monoclinic Pb2CuWO6 in C2/m, #12 by r²SCAN → mean distance from the Pb site to its 7 nearest neighbours 2.662 Å